Y4ZnSe2 (C2/m, monoclinic) by r2SCAN+rVV10 → ΔE_hull 106 meV/atom, E_coh per atom 4.70 eV per atom, electronic DOS g(EF) 0.60 per eV per atom, band-structure Sommerfeld coefficient γ_band 9.94 mJ/(mol K²), theoretical density 5.31 g/cc
YMgPt2 (P4/mmm) by r²SCAN → ΔE_hull 100 meV/atom, E_coh per atom 5.33 eV per atom, electronic DOS g(EF) 0.37 per eV per atom, band-structure Sommerfeld coefficient γ_band 3.52 mJ/(mol K²), theoretical density 11.21 g/cc, ΔEf with SOC -0.986 eV per atom
Pd5Au (Cmmm, orthorhombic) by r²SCAN → ΔE_hull 5 meV/atom, E_coh per atom 4.02 eV per atom, electronic DOS g(EF) 1.37 per eV per atom, band-structure Sommerfeld coefficient γ_band 19.38 mJ/(mol K²), theoretical density 13.13 g/cc, ΔEf with SOC -0.039 eV per atom
La4Bi2PS (Imma, orthorhombic) by r2SCAN+rVV10 → ΔE_hull 63 meV/atom, E_coh per atom 5.27 eV per atom, electronic DOS g(EF) 0.36 per eV per atom, band-structure Sommerfeld coefficient γ_band 6.80 mJ/(mol K²), theoretical density 6.92 g/cc, ΔEf with SOC -1.686 eV per atom
Fe3RhPt6 (P21/m, monoclinic) by r²SCAN → ΔE_hull 62 meV/atom, E_coh per atom 5.58 eV per atom, electronic DOS g(EF) 0.65 per eV per atom, band-structure Sommerfeld coefficient γ_band 15.3 mJ/(mol K²), theoretical density 16.58 g/cc, ΔEf with SOC -0.218 eV per atom
SrCeCu2Si2 (P-3m1) by r²SCAN → ΔE_hull 0.0 meV/atom, E_coh per atom 4.35 eV per atom, electronic DOS g(EF) 0.12 per eV per atom, band-structure Sommerfeld coefficient γ_band 1.62 mJ/(mol K²), theoretical density 5.44 g/cc
Sr2CuAgN (P4/mmm, tetragonal) by r²SCAN → ΔE_hull 104 meV/atom, E_coh per atom 3.38 eV per atom, electronic DOS g(EF) 0.38 per eV per atom, band-structure Sommerfeld coefficient γ_band 4.45 mJ/(mol K²), theoretical density 5.51 g/cc
MgAl (P4/mmm, tetragonal) by r²SCAN → ΔE_hull 24 meV/atom, E_coh per atom 2.64 eV per atom, electronic DOS g(EF) 0.37 per eV per atom, band-structure Sommerfeld coefficient γ_band 1.76 mJ/(mol K²), theoretical density 2.26 g/cc